DFT results

Calculations on the (11-20) surface plane of rhombohedral SrPtO3 [No. 148] (t_film = 11.1 Å) with hybrid DFT (HSE06) yield a surface energy γ of 1.10 J/m2.